First-principles data

| formula | space group | theory | result |
|---|---|---|---|
| Sc4Ru5Al | P4/mmm, no. 123 | r2SCAN meta-GGA | distance to the convex hull 18 meV atom⁻¹; cohesive energy per atom 5.69 eV/atom; DOS at EF 0.82 per eV per atom; bare linear specific-heat coefficient γb 19.3 mJ/(mol K²); crystal density 7.53 g/cm^3 |
| FeRuIrAl | F-43m, no. 216 | r2SCAN meta-GGA | distance to the convex hull 8 meV atom⁻¹; cohesive energy per atom 5.97 eV/atom; DOS at EF 0.42 per eV per atom; bare linear specific-heat coefficient γb 3.92 mJ/(mol K²); crystal density 11.73 g/cm^3; heat of formation with spin-orbit effects included -0.548 eV/atom |